First-principles data

Q: What does optB88-vdW give for KCsPH₅ [No. 8] (remark: doubtful)?
A: The CBM effective mass is 0.85 m_0.

Q: What does r2SCAN give for KCdBO3 [P63/mmc]?
A: The CBM effective mass is 0.48 m_0.

Q: What does AM05+U give for SnZnO₃ [No. 38]?
A: The CBM effective mass is 0.24 m_0.

Q: What does r2SCAN+rVV10 give for C18H13Cl2N3OS [P-1]?
A: The CBM effective mass is 10.00 m_0.

Q: What does r2SCAN give for Na₂Sb₄O₇ [No. 15]?
A: The CBM effective mass is 1.20 m_0.

Task: estimate the PBEsol result for Ca₃SrPo₄ [No. 221].
Answer: CBM effective mass 0.33 m_0

Task: estimate the r2SCAN+rVV10 result for SnSe₂O₆ [No. 146].
Answer: CBM effective mass 1.40 m_0

Task: estimate the AM05 result for CsRbCdZnF6 [F-43m].
Answer: CBM effective mass 0.42 m_0

Task: estimate the r2SCAN+U+rVV10 result for CrTlCs₂Br₆ [No. 225].
Answer: CBM effective mass 5.50 m_0

Q: What does r2SCAN+rVV10 give for CdI2-type MgI₂?
A: The CBM effective mass is 0.52 m_0.

Task: estimate the r2SCAN result for Mg₂SrBaF₈ [No. 82].
Answer: CBM effective mass 0.54 m_0

Q: What does r2SCAN give for V₂TiSe₄ [No. 43]?
A: The CBM effective mass is 2.40 m_0.

Task: estimate the r2SCAN+rVV10 result for V₂CdO₂F₈ [No. 2].
Answer: CBM effective mass 40.00 m_0

Task: estimate the r2SCAN result for Pt₃Rb₂S₄ [No. 69].
Answer: CBM effective mass 0.87 m_0

Q: What does PBEsol give for a 2D slab of BiOI?
A: The CBM effective mass is 0.18 m_0.

Q: What does r2SCAN+rVV10 give for ErW(CN)8·4H2O [P4/nmm]?
A: The CBM effective mass is 47.00 m_0.

Task: estimate the HSE06 result for Sr2AsBr [R-3m] (on the lattice of Sr2AsCl).
Answer: CBM effective mass 0.40 m_0

Q: What does r2SCAN+U+rVV10 give for RbMnBr3 [P63/mmc]?
A: The CBM effective mass is 3.40 m_0.

Task: estimate the r2SCAN+rVV10 result for C₁₆H₂₄Cl₂N₂O₄ [No. 2].
Answer: CBM effective mass 20.00 m_0

Task: estimate the optPBE-vdW result for C₁₄H₁₂Ag₂F₆N₄S₄ [No. 2].
Answer: CBM effective mass 2.35 m_0

Task: estimate the r2SCAN+rVV10 result for Bi₂CdMgBa [No. 156].
Answer: CBM effective mass 0.04 m_0

Task: estimate the vdW-DF2 result for Sr₃BaO₄ [No. 65] (remark: doubtful).
Answer: CBM effective mass 0.54 m_0

Q: What does r2SCAN give for TlPaTeO6 [P-31c]?
A: The CBM effective mass is 23.00 m_0.

Task: estimate the r2SCAN result for R-Nb₂O₅ [No. 12] (biaxial ε∥ = +0.75%, (100) plane).
Answer: CBM effective mass 0.72 m_0
Measurements on unstrained Nb2O5 (phase not stated) find an electron mass of 3 m_e (density-of-states).